Simulation summary

In<sub>3</sub>Al<sub>2</sub>BiSb<sub>4</sub> [#160]
functional: r²SCAN+rVV10
formation energy per atom: -0.15 eV per atom

Ca<sub>3</sub>CuSn<sub>3</sub> [#12]
functional: r2SCAN meta-GGA
formation energy per atom: -0.64 eV per atom

K<sub>2</sub>PuO<sub>2</sub>Cl<sub>4</sub> [#12]
functional: r²SCAN+rVV10
formation energy per atom: -2.32 eV per atom

TiCuSiP [#129]
functional: DFT-LDA
formation energy per atom: -0.68 eV per atom

SrZnAg [#187]
functional: optB88-vdW
formation energy per atom: -0.35 eV per atom

ScMn<sub>2</sub> Laves phase
functional: DFT (PBE)
formation energy per atom: -0.13 eV per atom

NdB<sub>3</sub>C<sub>3</sub> [#223]
functional: r2SCAN meta-GGA
formation energy per atom: -0.08 eV per atom

MgTaPt<sub>2</sub> [#123]
functional: vdW-DF-C09
formation energy per atom: -0.76 eV per atom

Fe [P63/mmc]
functional: r2SCAN meta-GGA
formation energy per atom: 0.13 eV per atom

calcium metagermanate (CaGeO<sub>3</sub>) [#148]
functional: HSE06 hybrid DFT
formation energy per atom: -2.30 eV per atom
expt.: CaGeO3 (triclinic, P-1): formation enthalpy -1285.3 kJ/mol (298 K)

TiSnPt<sub>10</sub>P<sub>2</sub> [#139]
functional: r2SCAN meta-GGA
formation energy per atom: -0.55 eV per atom

Zr<sub>2</sub>SnS<sub>6</sub> [#162]
functional: r²SCAN+rVV10
formation energy per atom: -1.31 eV per atom